First-principles data

Task: estimate the DFT-r2SCAN result for the Si (111)–Er3Si5 interface, with Ti segregation.
Answer: interface energy per unit area 0.24 J/m^2

Task: estimate the DFT-r2SCAN result for the Ge (100)–ScNi2 interface.
Answer: interface energy per unit area 0.06 J/m^2

Task: estimate the DFT-r2SCAN result for the SiGe (100)–Ti2Pd interface.
Answer: interface energy per unit area 0.03 J/m^2

Task: estimate the DFT-r2SCAN result for Os on InAs(001).
Answer: interface energy per unit area 1.88 J/m^2

Task: estimate the DFT-r2SCAN result for the AlN (0001)–Sc5Si3 interface.
Answer: interface energy per unit area 1.61 J/m^2

Task: estimate the DFT-r2SCAN result for the AlGaN2 (0001)–Gd interface.
Answer: interface energy per unit area -1.87 J/m^2

Task: estimate the DFT-r2SCAN result for the BAs (001)–Ca interface.
Answer: interface energy per unit area -2.12 J/m^2

Task: estimate the DFT-r2SCAN result for the GaN (000-1)–Eu interface.
Answer: interface energy per unit area -0.31 J/m^2